Calculated properties

La6Ni2Cu intermetallic (space group Immm, #71) / r²SCAN / mean atoms-in-molecules (AIM) charge on La 0.75 e / mean atoms-in-molecules (AIM) charge on Ni -1.44 e / mean atoms-in-molecules (AIM) charge on Cu -1.59 e
barium silver telluride Ba2Ag3Te4 (space group Cmce, #64) / r2SCAN+rVV10 / N(EF) including spin-orbit coupling 0.07 per eV per atom